{"formula": "Pt4La4IBr3", "sg": "Cm", "xc": "HSE06+D3(BJ)", "remark": "doubtful: it includes the strain energy of another functional's geometry", "mixing energy relative to LaPtI and LaPtBr in the P-3m1 structure [meV atom⁻¹]": 2.940}